Calculated properties

With PBEsol+DMFT, we obtain for ε-NNi3 an electronic specific heat coefficient of 7.756 mJ/(mol K²).
With PBEsol+DMFT, we obtain for intermetallic Ni3Cu (C2/m) an electronic specific heat coefficient of 56.28 mJ/(mol K²).
Calculations on intermetallic WPdPt (Cmcm) with PBEsol+DMFT yield an electronic specific heat coefficient of 4.095 mJ/(mol K²).
With PBEsol+DMFT, we obtain for FMoTe2 (R-3m) (remark: doubtful: the cell's symmetry or starting geometry may have kept it from a lower structure) an electronic specific heat coefficient of 6.088 mJ/(mol K²).
Calculations on intermetallic YNiCuZn (R3m) with PBEsol+DMFT yield an electronic specific heat coefficient of 5.976 mJ/(mol K²).
With PBEsol+DMFT, we obtain for the (11-20) surface of cobalt nickel indium antimonide (CoNi2InSb) (P-6m2) (6.2 Å film) an electronic specific heat coefficient of 24.235 mJ/(mol K²).
With PBEsol+DMFT, we obtain for intermetallic TiFe2Al (P4/mmm) an electronic specific heat coefficient of 18.540 mJ/(mol K²).
With PBEsol+DMFT, we obtain for Nb2CrRu (P4/mmm) an electronic specific heat coefficient of 4.756 mJ/(mol K²).